Computed values

MgSi (space group P-1)
functional: r2SCAN
unscreened plasma frequency: 3.61 eV
rms electron group velocity at EF: 6.29 ×10⁵ m/s
λ × ρ0: 25.6 ×10⁻¹⁶ Ω m²
ħω_p,min: 2.77 eV
maximum Drude plasma frequency: 4.58 eV
ρλ along the most favorable axis: 17.9 ×10⁻¹⁶ Ω m²

Ti2PuBa3O9 (space group P-3m1, No. 164)
functional: r2SCAN+U
Pu spin moment magnitude (with SOC): 3.33 μB